| crystal | symmetry | functional | result |
|---|---|---|---|
| Ca₆Mg₃Al | No. 11 | DFT-r2SCAN | d_NN(Ca–Al) 3.11 angstrom; d_NN(Ca–Mg) 3.29 angstrom; nearest-neighbour spacing d(Ca–Ca) 3.54 angstrom |
| BaPbGa4O8 | Imm2 | DFT-r2SCAN | d_NN(Ga–O) 1.84 angstrom; d_NN(Pb–O) 2.47 angstrom; d_NN(Ba–O) 2.78 angstrom |
| TaNiSe2 | P21/c | r²SCAN+rVV10 | d_NN(Ni–Se) 2.37 angstrom; d_NN(Ta–Se) 2.58 angstrom |
| Zr₄Mo₂Sn₃C₃ | No. 15 | DFT-r2SCAN | d_NN(Mo–C) 2.16 angstrom; d_NN(Zr–C) 2.29 angstrom; d_NN(Mo–Sn) 3.00 angstrom |
| Mg₃In₄Sn₄ | No. 12 | DFT-r2SCAN | d_NN(In–Sn) 3.07 angstrom; nearest-neighbour spacing d(Mg–Mg) 3.12 angstrom; d_NN(Mg–Sn) 3.12 angstrom |
| Ti₄WZn₃ | No. 123 | DFT-r2SCAN | d_NN(Ti–W) 2.70 angstrom; d_NN(Ti–Zn) 2.72 angstrom |
| Cs₂CoSe₂ | No. 72 | r²SCAN+rVV10 | d_NN(Co–Se) 2.45 angstrom; d_NN(Cs–Se) 3.57 angstrom |
| ordered CeSiI₀.₅Br₀.₅ | No. 156 | r²SCAN+rVV10 | nearest-neighbour spacing d(Si–Si) 2.39 angstrom; d_NN(Ce–Br) 3.05 angstrom; d_NN(Ce–Si) 3.07 angstrom; d_NN(Ce–I) 3.22 angstrom |
| BaAu₂Se₂ | No. 141 | r²SCAN+rVV10 | d_NN(Au–Se) 2.43 angstrom; d_NN(Ba–Se) 3.25 angstrom |
| CaCe2I6 | C2/m | r²SCAN+rVV10 | d_NN(Ca–I) 3.11 angstrom; d_NN(Ce–I) 3.22 angstrom |
| Na₂Ni₂B₁₂O₂₁ | No. 15 | r²SCAN+U | d_NN(B–O) 1.34 angstrom; d_NN(Ni–O) 1.99 angstrom; d_NN(Na–O) 2.32 angstrom |
| YVO3 | C2/c | r²SCAN+U | d_NN(V–O) 1.94 angstrom; d_NN(Y–O) 2.23 angstrom |
| Zr3MnIr2 | P4/mmm | DFT-r2SCAN | d_NN(Zr–Ir) 2.82 angstrom; d_NN(Zr–Mn) 2.91 angstrom |
| Sr₆RhAu | No. 12 | r²SCAN+rVV10 | d_NN(Sr–Rh) 2.93 angstrom; d_NN(Sr–Au) 3.09 angstrom |
| Er₃FeSi₃ | No. 12 | DFT-r2SCAN | d_NN(Fe–Si) 2.37 angstrom; nearest-neighbour spacing d(Si–Si) 2.49 angstrom; d_NN(Er–Si) 2.88 angstrom |
| BaPd2SbP | I4/mmm | DFT-r2SCAN | d_NN(Pd–P) 2.47 angstrom; d_NN(Pd–Sb) 2.74 angstrom; d_NN(Ba–P) 3.37 angstrom |